TaMoGa (I4mm, No. 107); r2SCAN; Ta 5d PDOS per atom integrated over occupied states 3.9; E_F-referenced center of mass of the occupied Ta 5d partial DOS -2.39 eV; Mo 4d PDOS per atom integrated over occupied states 5.4; E_F-referenced center of mass of the occupied Mo 4d partial DOS -2.17 eV; Ga 4s PDOS per atom integrated over occupied states 1.1; E_F-referenced center of mass of the occupied Ga 4s partial DOS -7.30 eV
Y5SbTe4 (I4/mmm, No. 139), start: r²SCAN; G0W0@r2SCAN; hot-electron lifetime at 2 eV (G0W0) 3.4 fs; G0W0 electron inelastic mean free path at 2 eV 1.3 nm; τ_h at 2 eV (G₀W₀) 11.1 fs; hole IMFP at 2 eV (G0W0) 5.6 nm; G0W0 electron inelastic mean free path at 5 eV 0.6 nm